First-principles data

Crystal	Symmetry	Theory	Result
monoclinic strontium metatantalate	C2/m	r²SCAN+D3(BJ)	unit cell volume (Z = 2) 261.8 Å³
tetragonal BrIRb2	P4/mmm	optB88-vdW	unit cell volume 182.0 Å³; number of formula units Z 1; volume per atom 45.50 Å³
orthorhombic Al7N12Zr18	Pmma	PBEsol	unit cell volume 1060 Å³; number of formula units Z 2
TiNb2Ga2	P4/mbm	r2SCAN	unit cell volume (Z = 2) 165.9 Å³
orthorhombic MoNiTi	Fmmm	EAM (force field)	unit cell volume (24 atoms) 354.0 Å³
Ca4As2S	I-42d	r²SCAN+rVV10	unit cell volume 678.4 Å³; number of atoms in the cell 28
orthorhombic C2MnTb	Amm2	r2SCAN	unit cell volume 102.7 Å³; number of formula units Z 2
tetragonal Ba2O5Ru	P4/mmm	r2SCAN	unit cell volume (8 atoms) 133.1 Å³